Calculated properties

[r2SCAN] lautite (AsCuS): cell volume V (Z = 4) = 231.0 Å³
[r2SCAN] CuInSn2P4 in I-4: unit cell volume (Z = 2) = 374.1 Å³
[r2SCAN] BaNa2O5Os in Immm: cell volume (18 atoms) = 248.0 Å³
[SevenNet-0 (machine-learned potential)] Cu3AgNb4O12 in P1: unit cell volume = 235.8 Å³, number of formula units Z = 1
[r²SCAN+rVV10] BaBiF6 in R-3: unit cell volume (hexagonal axes) = 728.2 Å³, number of atoms in the cell = 48
[r2SCAN] Ti2CuN in Cmcm: conventional cell volume (16 atoms) = 192.2 Å³, volume per atom = 12.01 Å³
[r2SCAN] TaNbMoP3 in Amm2: volume of the unit cell (24 atoms) = 369.2 Å³
[r2SCAN] ScGeBO5 in C2/c: unit cell volume = 291.5 Å³, number of atoms in the cell = 32